First-principles data

Q: What does r2SCAN+rVV10 give for C6H5AlO6P2 (space group #14)?
A: The Vzz at the Al nucleus is -1.00 ×10²¹ V/m², the electric field gradient asymmetry η at the aluminum nucleus is 0.39, the magnitude of e²qQ/h at the Al site is 3.56 MHz and the max. NQR freq. (Al) is 1.04 MHz.

Q: What does r2SCAN+U give for BaTi10O20 (space group #2)?
A: The Vzz at the Ba nucleus is 5.77 ×10²¹ V/m², the electric field gradient asymmetry η at the barium nucleus is 0.23, the magnitude of e²qQ/h at the Ba site is 32.9 MHz and the max. NQR freq. (Ba) is 16.6 MHz.

Q: What does r2SCAN+U give for FePuF6 (space group #2)?
A: The Vzz at the Fe nucleus is 5.42 ×10²¹ V/m² and the electric field gradient asymmetry η at the iron nucleus is 0.55.

Task: estimate the r²SCAN result for NaCaP3O9 (space group P-1).
Answer: Vzz at the Na nucleus -0.97 ×10²¹ V/m², electric field gradient asymmetry η at the sodium nucleus 0.79, magnitude of e²qQ/h at the Na site 2.44 MHz, max. NQR freq. (Na) 1.34 MHz, Vzz at the Ca nucleus 2.20 ×10²¹ V/m² and electric field gradient asymmetry η at the calcium nucleus 0.39

Q: What does r²SCAN give for Y4GaAsSe2 (space group #10)?
A: The Vzz at the Ga nucleus is 7.15 ×10²¹ V/m², the electric field gradient asymmetry η at the gallium nucleus is 0.11, the magnitude of e²qQ/h at the Ga site is 29.6 MHz, the max. NQR freq. (Ga) is 14.8 MHz, the Vzz at the As nucleus is 2.07 ×10²¹ V/m² and the electric field gradient asymmetry η at the arsenic nucleus is 0.32.

Task: estimate the r²SCAN result for Y2Rh5Ga2Bi (space group #127).
Answer: Vzz at the Y nucleus -5.32 ×10²¹ V/m², electric field gradient asymmetry η at the yttrium nucleus 0.30, Vzz at the Ga nucleus -5.54 ×10²¹ V/m², electric field gradient asymmetry η at the gallium nucleus 0.01, magnitude of e²qQ/h at the Ga site 22.9 MHz and max. NQR freq. (Ga) 11.5 MHz

Q: What does r2SCAN+rVV10 give for ordered Rb0.5K0.5InCl4 (space group #82)?
A: The Vzz at the Rb nucleus is -0.104 ×10²¹ V/m², the electric field gradient asymmetry η at the rubidium nucleus is 0.00, the magnitude of e²qQ/h at the Rb site is 0.336 MHz, the max. NQR freq. (Rb) is 0.168 MHz, the Vzz at the K nucleus is 0.063 ×10²¹ V/m² and the electric field gradient asymmetry η at the potassium nucleus is 0.00.

Q: What does r²SCAN give for Ti2WP2 (space group P4/mbm)?
A: The Vzz at the Ti nucleus is 1.58 ×10²¹ V/m², the electric field gradient asymmetry η at the titanium nucleus is 0.07, the magnitude of e²qQ/h at the Ti site is 9.44 MHz, the max. NQR freq. (Ti) is 2.02 MHz, the Vzz at the W nucleus is 0.20 ×10²¹ V/m² and the electric field gradient asymmetry η at the tungsten nucleus is 0.00.

Task: estimate the r2SCAN+rVV10 result for Au2SiTe3 (space group #44).
Answer: Vzz at the Si nucleus 2.27 ×10²¹ V/m² and electric field gradient asymmetry η at the silicon nucleus 0.63

Q: What does r²SCAN give for Zn2Ga (space group Pnma)?
A: The Vzz at the Ga nucleus is -10.9 ×10²¹ V/m², the electric field gradient asymmetry η at the gallium nucleus is 0.24, the magnitude of e²qQ/h at the Ga site is 45.1 MHz and the max. NQR freq. (Ga) is 22.8 MHz.

Q: What does r²SCAN give for Mo4ZnGeC2 (space group #187)?
A: The Vzz at the Zn nucleus is -6.30 ×10²¹ V/m², the electric field gradient asymmetry η at the zinc nucleus is 0.00, the magnitude of e²qQ/h at the Zn site is 18.6 MHz, the max. NQR freq. (Zn) is 5.58 MHz, the Vzz at the Ge nucleus is -13.8 ×10²¹ V/m² and the electric field gradient asymmetry η at the germanium nucleus is 0.00.

Task: estimate the r²SCAN result for TiCo2Pt (space group P4/mmm).
Answer: Vzz at the Ti nucleus 1.06 ×10²¹ V/m², electric field gradient asymmetry η at the titanium nucleus 0.00, magnitude of e²qQ/h at the Ti site 6.34 MHz, max. NQR freq. (Ti) 1.36 MHz and Vzz at the Co nucleus 5.27 ×10²¹ V/m²